{"compound": "KSrNbWO6", "space_group": "Pmmm", "method": "r2SCAN meta-GGA", "lowest of the three principal plasma energies [eV]": 4.15, "plasma frequency anisotropy ω_p,mid/ω_p,max along the principal axes": 0.84, "flat-surface absorptance averaged over the solar spectrum [%]": 35, "visible light transmittance of a film 10 nm thick [%]": 94, "−ε_1/ε_2 at 633 nm": 3.35, "reflectance (633 nm) [%]": 77}
{"compound": "Cu2Zn3Se5 (copper zinc selenide)", "space_group": "R3m", "method": "r2SCAN meta-GGA", "lowest of the three principal plasma energies [eV]": 0.71, "plasma frequency anisotropy ω_p,mid/ω_p,max along the principal axes": 1, "flat-surface absorptance averaged over the solar spectrum [%]": 65, "visible light transmittance of a film 10 nm thick [%]": 90, "−ε_1/ε_2 at 633 nm": 0.00, "reflectance (633 nm) [%]": 5}
{"compound": "SrNbO3 (strontium niobium oxide)", "space_group": "Imma", "method": "r2SCAN meta-GGA", "lowest of the three principal plasma energies [eV]": 4.65, "plasma frequency anisotropy ω_p,mid/ω_p,max along the principal axes": 0.99, "flat-surface absorptance averaged over the solar spectrum [%]": 37, "visible light transmittance of a film 10 nm thick [%]": 96, "−ε_1/ε_2 at 633 nm": 3.18, "reflectance (633 nm) [%]": 74}
{"compound": "Sc2Hf5N8 (scandium hafnium nitride)", "space_group": "I4/mmm", "method": "r2SCAN meta-GGA", "lowest of the three principal plasma energies [eV]": 4.80, "plasma frequency anisotropy ω_p,mid/ω_p,max along the principal axes": 1, "flat-surface absorptance averaged over the solar spectrum [%]": 50, "visible light transmittance of a film 10 nm thick [%]": 87, "−ε_1/ε_2 at 633 nm": 0.00, "reflectance (633 nm) [%]": 11}
{"compound": "Sc7Al3", "space_group": "Cmmm", "system": "wavelength: 800, thickness: 10", "method": "r2SCAN meta-GGA", "lowest of the three principal plasma energies [eV]": 1.00, "plasma frequency anisotropy ω_p,mid/ω_p,max along the principal axes": 0.98, "reflectance (800 nm) [%]": 64, "−ε_1/ε_2 at 800 nm": 0.271, "CIE L*": 79, "a*": 3}
{"compound": "Ho5In3Al", "space_group": "P63/mcm", "system": "wavelength: 633, thickness: 10", "method": "DFT (PBEsol)", "lowest of the three principal plasma energies [eV]": 1.53, "plasma frequency anisotropy ω_p,mid/ω_p,max along the principal axes": 0.64, "reflectance (633 nm) [%]": 59, "−ε_1/ε_2 at 633 nm": 0.53, "CIE L*": 77, "a*": 3}